Simulation summary

We ran r2SCAN+rVV10 with HSE06 band edges on the Ag₂BaGeS₄(001)/Ba₂SnO₄(001) interface and found that its band offset VBM(Ag₂BaGeS₄) − VBM(Ba₂SnO₄) is 1.09 eV and its band offset CBM(Ag₂BaGeS₄) − CBM(Ba₂SnO₄) is -1.71 eV.
We ran r2SCAN on Ca2Au4Ga3Al (space group P-4m2) and found that its plasma frequency is 5.34 eV, its rms electron group velocity at EF is 7.70 ×10⁵ m/s, its product of resistivity and mean free path is 13.7 ×10⁻¹⁶ Ω m², its smallest principal plasma frequency is 3.20 eV, its largest intraband plasma frequency is 6.13 eV and its product of resistivity and electron mean free path along the most favourable axis is 10.3 ×10⁻¹⁶ Ω m².
We ran HSE06 on Ag1 Ba1 F5 (space group P-1, triclinic) and found that its ε∞ is 2.70, its real part of the refractive index is 1.64, its birefringence δ is 0.238, its optical reflectivity at photon energies below Eg is 0.059 and its optical polarizability is 9.22 Å³ per formula unit.
We ran r2SCAN+rVV10 on Ca1 Te3 Y2 (space group Immm, orthorhombic) and found that its hyperbolic bandwidth is 0.00 eV and its mean interband ε″ (800–2500 nm) is 7.6.
When Ba2 Bi1 Ca1 O6 (space group R-3, rhombohedral) is calculated with r2SCAN, the Curie point Tc is 103 K, the mean-field ordering temperature is 134 K, the θCW is 134 K and the magnon band width is 592 meV.
We ran PBEsol on Ag2 Al1 Si1 Zn4 (space group P-6m2, hexagonal) and found that its lowest zone-center optical phonon frequency (negative if imaginary) is -89.91 cm^-1.
When kesterite Cu₂ZnSnS₄ is calculated with GW (G0W0@r2SCAN), the QP weight at the VBM is 0.67 and the Z factor at the conduction band edge is 0.73.
When Ag4 Mg2 Sc1 Y1 (space group R-3m, rhombohedral) is calculated with r2SCAN, the worst-axis ρ0λ is 13.0 ×10⁻¹⁶ Ω m².